Computed values

CuH$_3$IO$_6$·H$_2$O (space group No. 19); r2SCAN+rVV10 shifted to the HSE06 gap; long-wavelength refractive index 1.76; optical dielectric constant 3.09; n(589 nm) 1.79; static electronic birefringence 0.132; Δn at 589 nm 0.145; V-number 34
SrZnGa2Si (space group Imm2); DFT-r2SCAN; reflectivity for light of wavelength 450 nm 59 %; reflectivity for light of wavelength 550 nm 55 %; reflectivity for light of wavelength 633 nm 53 %; reflectivity for light of wavelength 650 nm 53 %
rhombohedral lanthanum gallate, Ga on the La site (Ga$_{\mathrm{La}}$); r2SCAN with HSE06 band edges; unpaired electron count at charge +2 0.00; unpaired electron count at charge +1 1; unpaired electron count at charge 0 0.00; unpaired electron count at charge -2 0.00
GeRuTe (space group Pmn21); DFT-HSE06; calculated band gap 0.76 eV